Calculated properties

compound & symmetry & functional & result \\
\hline
La2NiSn4 & Amm2, #38 & r²SCAN & unit cell volume (Z = 2) 369.2 Å³; volume per atom 26.37 Å³ \\
rock salt PbTe & Fm-3m, #225 & SevenNet-l3i5 (machine-learned potential) & unit cell volume 283.3 Å³; number of atoms in the cell 8; volume per atom 35.41 Å³ \\